DFT results

GGA-PBEsol run on orthorhombic CsInP2S6 in No. 44 finished: unit cell volume = 528.2 Å³, number of atoms in the cell = 20
r²SCAN run on hexagonal La3ZrAs5 in No. 193 finished: unit cell volume (Z = 2) = 436.7 Å³, volume per atom = 24.26 Å³